Task: estimate the DD-RSH-CAM result for the Mg_i defect in MgMoO4·H2O [P-1, No. 2] (remark: further charges may be stable).
Answer: transition level above valence band (+2/+1) 5.21 eV, transition level below conduction band (+2/+1) 2.89 eV, transition level above valence band (+1/0) 5.68 eV and transition level below conduction band (+1/0) 2.42 eV

Task: estimate the hybrid DFT (HSE06) result for the W_i defect in CN4Si2 [Aea2, No. 41].
Answer: transition level above valence band (+3/+2) 0.38 eV, transition level below conduction band (+3/+2) 5.41 eV, transition level above valence band (+2/+1) 1.01 eV, transition level below conduction band (+2/+1) 4.78 eV, transition level above valence band (+1/0) 1.93 eV and transition level below conduction band (+1/0) 3.86 eV

Task: estimate the DD-RSH-CAM result for N on O's site in La3Ga5SnO14 [P321] (site 6g at 0.08 0.23 0.76) (remark: By its imaginary polar vibration the perfect crystal would distort at 0 K, and these numbers are for the undistorted form).
Answer: transition level above valence band (+3/+2) 2.20 eV, transition level below conduction band (+3/+2) 4.43 eV, transition level above valence band (0/-1) 3.68 eV and transition level below conduction band (0/-1) 2.95 eV

Task: estimate the hybrid DFT (HSE06) result for N vacancy in C16H8F4N2S2 [P21/c].
Answer: transition level above valence band (0/-1) 2.78 eV and transition level below conduction band (0/-1) 1.03 eV

Q: What does r2SCAN with HSE06 band edges give for the Cl_O defect in BiO3Zn [R3, No. 146] (at (0.01, 0.31, 0.88) on the 9b Wyckoff position) (remark: further charges may be stable)?
A: The transition level above valence band (+1/-1) is 0.96 eV and the transition level below conduction band (+1/-1) is 0.51 eV.

Q: What does r2SCAN+rVV10 with HSE06 band edges give for the Li_Zn defect in In2Se6Zn3 [R3, No. 146] (remark: further charges may be stable)?
A: The transition level above valence band (0/-1) is 0.65 eV and the transition level below conduction band (0/-1) is 1.23 eV.

Q: What does hybrid DFT (HSE06) give for the Vac_Si defect in As4CdMgSi2 [I-4, No. 82] (Wyckoff 2d, x = 0, y = 0.5, z = 0.75) (remark: further charges may be stable)?
A: The transition level above valence band (+2/0) is 0.60 eV, the transition level below conduction band (+2/0) is 1.28 eV, the transition level above valence band (0/-3) is 1.47 eV, the transition level below conduction band (0/-3) is 0.41 eV, the transition level above valence band (-3/-4) is 1.74 eV and the transition level below conduction band (-3/-4) is 0.15 eV.